YSi3 [Cmcm, No. 63] / r2SCAN meta-GGA / volume of the conventional unit cell: 304.6 Å³ / number of atoms in the cell: 16
CoRhCu2Al4 [Cmm2, No. 35] / DFT (PBEsol) / volume of the conventional unit cell: 202.6 Å³ / number of atoms in the cell: 16
MgCdPb2O4 [Pmm2, No. 25] / r²SCAN+D3(BJ) / volume of the conventional unit cell (8 atoms): 138.5 Å³
TaBiO5 [P4/n, No. 85] / r2SCAN meta-GGA / volume of the conventional unit cell: 193.0 Å³ / number of formula units Z: 2 / volume per atom: 13.78 Å³
GeV2O4(OH)2 [Pnma, No. 62] / r²SCAN+U / volume of the conventional unit cell: 423.3 Å³ / number of formula units Z: 4
marcasite FeTe2 [Pnnm] / r²SCANh / volume of the conventional unit cell (6 atoms): 127.1 Å³
CsMo3O9 [C2/m, No. 12] / r2SCAN meta-GGA / volume of the conventional unit cell: 807.0 Å³ / number of formula units Z: 4
NbVO5 [P21/m] / rVV10 / volume of the conventional unit cell (Z = 2): 174.7 Å³
InClF2 [P42/mnm, No. 136] / r2SCAN meta-GGA / volume of the conventional unit cell (16 atoms): 282.9 Å³
Li2TaNbO6 [R-3, No. 148] / SevenNet-l3i5 (machine-learned potential) / volume of the conventional unit cell (hexagonal axes): 331.0 Å³ / number of atoms in the cell: 30 / volume per atom: 11.03 Å³
Pd8InAl2 [C2/m, No. 12] / PET-OMat-S (machine-learned potential) / volume of the conventional unit cell: 341.3 Å³ / number of atoms in the cell: 22
BaCaHgP2 [Cmc21] / DFT (PBEsol) / volume of the conventional unit cell: 510.1 Å³ / number of formula units Z: 4 / volume per atom: 25.51 Å³
PbZnTe2 [C2/m, No. 12] / r2SCAN meta-GGA / volume of the conventional unit cell: 773.2 Å³ / number of formula units Z: 6
Ba2HfTaO6 [P4/mmm] / DFT (PBE) / volume of the conventional unit cell (Z = 1): 145.1 Å³
NiFe [R-3m, No. 166] / DFT (PBEsol) / volume of the conventional unit cell (hexagonal axes): 64.44 Å³ / number of atoms in the cell: 6
AuGaBrI3 [P1, No. 1] / rVV10 / volume of the conventional unit cell: 219.9 Å³ / number of formula units Z: 1
ScSbO4 [I41/a] / r²SCAN+D3(BJ) / volume of the conventional unit cell: 265.0 Å³ / number of formula units Z: 4
Hf2Au2N [P-3m1, No. 164] / r2SCAN meta-GGA / volume of the conventional unit cell (5 atoms): 82.40 Å³
α-ThC2 / DFT-LDA / volume of the conventional unit cell (12 atoms): 178.1 Å³
SrV6O15 [P1] / r²SCAN+U / volume of the conventional unit cell: 536.8 Å³ / number of atoms in the cell: 44
magnetoplumbite-type SrFe12O19 / rVV10 / volume of the conventional unit cell: 635.5 Å³ / number of atoms in the cell: 64
ScRuCuAl [Pmmm, No. 47] / r2SCAN meta-GGA / volume of the conventional unit cell (Z = 1): 58.88 Å³ / volume per atom: 14.72 Å³
SrSbO3 [R-3, No. 148] / BEEF-vdW / volume of the conventional unit cell (hexagonal axes): 447.2 Å³ / number of formula units Z: 6
LuNb2Al4 [I4/mmm, No. 139] / HSEsol / volume of the conventional unit cell (14 atoms): 249.7 Å³